Calculated properties

compound; space group; theory; result
K4YNp3S8; R-3m; r2SCAN+rVV10; "avg. Bader vol. (K) 20.9 Å³; avg. Bader vol. (Y) 14.8 Å³; avg. Bader vol. (Np) 21.2 Å³; avg. Bader vol. (S) 33.0 Å³"
KCuPaS3; Cmcm; DFT-r2SCAN; "avg. Bader vol. (K) 21.4 Å³; avg. Bader vol. (Cu) 13.6 Å³; avg. Bader vol. (Pa) 19.9 Å³; avg. Bader vol. (S) 30.5 Å³"